Simulation summary

Formula  Method  Remark  Ideal work of separation [J/m^2]
SiC (110) [F4̄3m] with a cubic BaMoO₃ (100) overlayer  r2SCAN+rVV10  this method failed a lab check: work of separation  2.21
rhombohedral Bi₂Te₃ (0001) with a cubic Pt (111) overlayer  r2SCAN+rVV10  this method failed a lab check: work of separation  1.59